{"compound": "Ag₄Sr₃Si₂", "space_group": "C2/m", "method": "r²SCAN", "resistivity times mean free path along worst axis [×10⁻¹⁶ Ω m²]": 252}